Simulation summary

(azetidin-1-yl)(isopropylamino)(methyl)silane at 230 °C / B3LYP-D3(BJ) energies with OrbMol vibrations in transition-state theory / log10 of the selectivity for oxide 9.68